Q: What does r2SCAN+rVV10 give for Ag2SnSbTe4 (space group P2/m)?
A: The density of states at the Fermi level with spin-orbit coupling is 0.23 per eV per atom.

Task: estimate the r2SCAN+U result for MgNb4VO12 (space group P1).
Answer: electron effective mass mn* (density of states) 3.4 mₑ, CB effective density of states at 300 K 1.6e+20 per cm³, ΔE to next CB (same spin) 0.01 eV, density of states effective mass of holes 23 mₑ, effective density of states for holes at T = 300 K 2.8e+21 per cm³ and valence-band separation Ev1 − Ev2 within the VBM spin channel 0.01 eV